Crystal  Space group  Functional  Result
Pd3In  Pm-3m, No. 221  PBE  unit-cell volume 65.84 Å³; number of atoms in the cell 4; volume per atom 16.46 Å³
NiCu2Zn5  I4/mmm  r²SCAN  unit-cell volume 200.0 Å³; number of atoms in the cell 16
MgCdSe2  Pmmn, No. 59  PET-OMat-S (machine-learned potential)  unit-cell volume 179.2 Å³; number of formula units Z 2; volume per atom 22.40 Å³
Hf2SiGe  Amm2  PBEsol  unit-cell volume 137.3 Å³; number of formula units Z 2
RbCu(CO3)2  R-3  r²SCAN  unit-cell volume (hexagonal axes) 382.8 Å³; number of atoms in the cell 30
Sc2Si2O7  P21/c  r²SCAN  unit-cell volume 250.6 Å³; number of atoms in the cell 22
Ti2InSb3  P-4m2, No. 115  LAK  unit-cell volume (Z = 1) 136.7 Å³; volume per atom 22.78 Å³
CsMnO(TeO3)  C2/m, No. 12  PBE+U  unit-cell volume 551.3 Å³; number of atoms in the cell 28; volume per atom 19.69 Å³
ordered Hf0.5Zr0.5O2  P-4m2, No. 115  vdW-DF  unit-cell volume (6 atoms) 71.06 Å³; volume per atom 11.84 Å³
LaY2In3O9  P63, No. 173  HSE06  unit-cell volume 433.5 Å³; number of formula units Z 2
Ti2Pt2S7Se  Cm  PBE  unit-cell volume 483.9 Å³; number of formula units Z 2
TbTl  Pm-3m, No. 221  r2SCAN+rVV10  unit-cell volume (2 atoms) 53.28 Å³
PbSrSc4O8  P-31m, No. 162  MACE-MPA-0 (machine-learned potential)  unit-cell volume (14 atoms) 238.6 Å³; volume per atom 17.04 Å³
Li2Nb3Ga7O2  Pmma  r²SCAN  unit-cell volume (28 atoms) 388.6 Å³
Pb2SeTe  R-3m, No. 166  PBEsol  unit-cell volume (hexagonal axes) 368.7 Å³; number of formula units Z 3
CsRbCaClI3  Imm2, No. 44  PET-MAD-S 1.6 (machine-learned potential)  unit-cell volume 632.4 Å³; number of atoms in the cell 14